Computed values

[LDA] MgC2 (C2/m): conventional cell volume = 137.4 Å³, number of formula units Z = 4